Crystal & Symmetry & Theory & Root-mean-square displacement of Cu along one axis at 0 K [Å] & Root-mean-square displacement of Al along one axis at 0 K [Å] \\
\hline
CuAl & #51 & r2SCAN & 0.045 & 0.051 \\